With HSE06 hybrid DFT, we obtain for an O-on-As substitution in Al$_2$AsP [#115] (remark: further charges may be stable) a transition level above valence band (+1/-1) of 1.57 eV and a transition level below conduction band (+1/-1) of 0.34 eV.

With r2SCAN+U and HSE06, we obtain for monoclinic FePO4 [P21/c] a static permittivity of 7.7.

With r2SCAN meta-GGA, we obtain for Ag$_3$Ge$_5$P$_6$ [#217] a nearest neighbours (Ge–P) of 2.33 Å and a nearest neighbours (Ag–P) of 2.55 Å.

Calculations on K2PdSe2 [Immm] with HSE06+SOC yield a undoped conductivity over relaxation time (a, 900 K) of 0.0013 ×10¹⁸ per Ω m s, a undoped conductivity over relaxation time (b, 900 K) of 0.0016 ×10¹⁸ per Ω m s and a undoped conductivity over relaxation time (c, 900 K) of 1.7e-05 ×10¹⁸ per Ω m s.

With HSE06 hybrid DFT, we obtain for SrPdCuGe2 [I-4m2] (at 16 GPa) a computed band gap of 0.00 eV.

With r2SCAN meta-GGA, we obtain for Cu$_2$Sn$_4$Y$_3$ [#12] a unscreened plasma energy of free electrons of 3.10 eV, a least unscreened plasma energy over polarisations of 2.42 eV, a lowest plasmon of 13.55 eV, a sunlight absorbed by an opaque piece of 48 %, a daylight through a 10 nm film of 26 % and a width of hyperbolic range of 0.00 eV.

Calculations on CaO$_4$V$_2$ [#20] with r2SCAN+U shifted to the HSE06 gap yield a refractive index at 589 nm (along a) of 2.23, a refractive index at 589 nm (along b) of 2.22 and a refractive index at 589 nm (along c) of 2.69.

Calculations on HfMg$_2$Zn$_6$ [#71] with r2SCAN meta-GGA yield a quadrupole coupling size (Hf) of 955 MHz and a highest NQR line (Hf) of 189 MHz.